Computed values

Formula & Space group & Case & Theory & Remark & E_a(CO2(g) dissociative adsorption, r2SCAN) [eV] \\
\hline
CrB-type LaGa & Cmcm, No. 63 & (010) slab & r2SCAN & on (010), with the saddle 1.77 eV below the gas & 0.00 \\